Computed values

* Ca1 F6 Zn2 (#12), electrons in the conduction band: HSE06 + SOC Seebeck coefficient at 900 K and a carrier concentration of 1e+18 cm⁻³ -560 uV/K, Seebeck coefficient at 900 K and a carrier concentration of 1e+19 cm⁻³ -362 uV/K, Seebeck coefficient at 900 K and a carrier concentration of 1e+20 cm⁻³ -176 uV/K
* Au4SnP10 (R3m), electrons: r2SCAN + SOC (remark: The undoped crystal's own electrons and holes change the coefficient by 10 μV/K or more up to 10²⁰ per cm³ at 300 K, up to 10²⁰ at 600 K and up to 10²⁰ at 900 K, and the second set's often at heavier doping and lower temperature too. Those values hang on the overlap, and on giving electrons and holes the same relaxation time. r2SCAN can close a real gap. HSE06 gives these bands no gap) Seebeck coefficient at 900 K and a carrier concentration of 1e+18 cm⁻³ -18 uV/K, Seebeck coefficient at 900 K and a carrier concentration of 1e+19 cm⁻³ -20 uV/K, Seebeck coefficient at 900 K and a carrier concentration of 1e+20 cm⁻³ -40 uV/K, Seebeck coefficient at 900 K and a carrier concentration of 1e+21 cm⁻³ -59 uV/K
* Bi2 O3 (#60), valence-band holes: r2SCAN + SOC Seebeck coefficient at 900 K and a carrier concentration of 1e+18 cm⁻³ 760 uV/K, Seebeck coefficient at 900 K and a carrier concentration of 1e+19 cm⁻³ 562 uV/K, Seebeck coefficient at 900 K and a carrier concentration of 1e+20 cm⁻³ 364 uV/K, Seebeck coefficient at 900 K and a carrier concentration of 1e+21 cm⁻³ 171 uV/K
* Be2 S3 Zn1 (#43), electrons in the conduction band: HSE06 + SOC Seebeck coefficient at 900 K and a carrier concentration of 1e+18 cm⁻³ -606 uV/K, Seebeck coefficient at 900 K and a carrier concentration of 1e+19 cm⁻³ -410 uV/K, Seebeck coefficient at 900 K and a carrier concentration of 1e+20 cm⁻³ -228 uV/K, Seebeck coefficient at 900 K and a carrier concentration of 1e+21 cm⁻³ -79 uV/K
* Mg2 P2 Se6 (#148), electrons in the conduction band: r2SCAN + SOC Seebeck coefficient at 900 K and a carrier concentration of 1e+18 cm⁻³ -719 uV/K, Seebeck coefficient at 900 K and a carrier concentration of 1e+19 cm⁻³ -520 uV/K, Seebeck coefficient at 900 K and a carrier concentration of 1e+20 cm⁻³ -324 uV/K, Seebeck coefficient at 900 K and a carrier concentration of 1e+21 cm⁻³ -142 uV/K
* Ba1 N8 O1 Si6 (#44), valence-band holes: HSE06 + SOC Seebeck coefficient at 900 K and a carrier concentration of 1e+18 cm⁻³ 823 uV/K, Seebeck coefficient at 900 K and a carrier concentration of 1e+19 cm⁻³ 625 uV/K, Seebeck coefficient at 900 K and a carrier concentration of 1e+20 cm⁻³ 426 uV/K, Seebeck coefficient at 900 K and a carrier concentration of 1e+21 cm⁻³ 228 uV/K
* post-aragonite BaCO3, electrons in the conduction band: r2SCAN + SOC Seebeck coefficient at 900 K and a carrier concentration of 1e+18 cm⁻³ -862 uV/K, Seebeck coefficient at 900 K and a carrier concentration of 1e+19 cm⁻³ -664 uV/K, Seebeck coefficient at 900 K and a carrier concentration of 1e+20 cm⁻³ -465 uV/K, Seebeck coefficient at 900 K and a carrier concentration of 1e+21 cm⁻³ -267 uV/K
* Hg2 Mg1 Te3 (#36), electrons in the conduction band: HSE06 + SOC Seebeck coefficient at 900 K and a carrier concentration of 1e+18 cm⁻³ -330 uV/K, Seebeck coefficient at 900 K and a carrier concentration of 1e+19 cm⁻³ -158 uV/K
* Fe1 Nb1 P1 (#62), valence-band holes: r2SCAN + SOC (remark: The undoped crystal's own electrons and holes change the coefficient by 10 μV/K or more up to 10²¹ per cm³ at 300 K, up to 10²¹ at 600 K and up to 10²¹ at 900 K, and the second set's often at heavier doping and lower temperature too. Those values, of which some even have their sign reversed, hang on the overlap, and on giving electrons and holes the same relaxation time. r2SCAN can close a real gap) Seebeck coefficient at 900 K and a carrier concentration of 1e+18 cm⁻³ 1 uV/K, Seebeck coefficient at 900 K and a carrier concentration of 1e+19 cm⁻³ 1 uV/K, Seebeck coefficient at 900 K and a carrier concentration of 1e+20 cm⁻³ 1 uV/K, Seebeck coefficient at 900 K and a carrier concentration of 1e+21 cm⁻³ 5 uV/K
* As1 Au1 Sr2 (#225), electrons in the conduction band: HSE06 + SOC Seebeck coefficient at 900 K and a carrier concentration of 1e+18 cm⁻³ -228 uV/K, Seebeck coefficient at 900 K and a carrier concentration of 1e+19 cm⁻³ -452 uV/K, Seebeck coefficient at 900 K and a carrier concentration of 1e+20 cm⁻³ -282 uV/K, Seebeck coefficient at 900 K and a carrier concentration of 1e+21 cm⁻³ -119 uV/K
* C3 Co1 N3 Sr3 (#176), electrons in the conduction band: HSE06 + SOC Seebeck coefficient at 900 K and a carrier concentration of 1e+18 cm⁻³ -624 uV/K, Seebeck coefficient at 900 K and a carrier concentration of 1e+19 cm⁻³ -427 uV/K, Seebeck coefficient at 900 K and a carrier concentration of 1e+20 cm⁻³ -236 uV/K, Seebeck coefficient at 900 K and a carrier concentration of 1e+21 cm⁻³ -90 uV/K
* MgSeO3·2H2O (#14), valence-band holes: r2SCAN + SOC (remark: The holes are so heavy that they may hop rather than move in bands, which the calculation assumes) Seebeck coefficient at 900 K and a carrier concentration of 1e+18 cm⁻³ 834 uV/K, Seebeck coefficient at 900 K and a carrier concentration of 1e+19 cm⁻³ 635 uV/K, Seebeck coefficient at 900 K and a carrier concentration of 1e+20 cm⁻³ 437 uV/K, Seebeck coefficient at 900 K and a carrier concentration of 1e+21 cm⁻³ 238 uV/K
* Ca2AlNbO6 (P21/c), holes: HSE06 + SOC Seebeck coefficient at 900 K and a carrier concentration of 1e+18 cm⁻³ 895 uV/K, Seebeck coefficient at 900 K and a carrier concentration of 1e+19 cm⁻³ 697 uV/K, Seebeck coefficient at 900 K and a carrier concentration of 1e+20 cm⁻³ 498 uV/K, Seebeck coefficient at 900 K and a carrier concentration of 1e+21 cm⁻³ 301 uV/K
* In6 Se7 (#11), electrons in the conduction band: HSE06 + SOC Seebeck coefficient at 900 K and a carrier concentration of 1e+18 cm⁻³ -111 uV/K, Seebeck coefficient at 900 K and a carrier concentration of 1e+19 cm⁻³ -252 uV/K, Seebeck coefficient at 900 K and a carrier concentration of 1e+20 cm⁻³ -192 uV/K, Seebeck coefficient at 900 K and a carrier concentration of 1e+21 cm⁻³ -64 uV/K
* Al2 Te6 Zn3 (#146), valence-band holes: HSE06 + SOC Seebeck coefficient at 900 K and a carrier concentration of 1e+18 cm⁻³ 646 uV/K, Seebeck coefficient at 900 K and a carrier concentration of 1e+19 cm⁻³ 448 uV/K, Seebeck coefficient at 900 K and a carrier concentration of 1e+20 cm⁻³ 253 uV/K, Seebeck coefficient at 900 K and a carrier concentration of 1e+21 cm⁻³ 88 uV/K
* Cd1 Hg1 Te2 (#160), valence-band holes: HSE06 + SOC Seebeck coefficient at 900 K and a carrier concentration of 1e+18 cm⁻³ -87 uV/K, Seebeck coefficient at 900 K and a carrier concentration of 1e+19 cm⁻³ 308 uV/K, Seebeck coefficient at 900 K and a carrier concentration of 1e+20 cm⁻³ 208 uV/K, Seebeck coefficient at 900 K and a carrier concentration of 1e+21 cm⁻³ 75 uV/K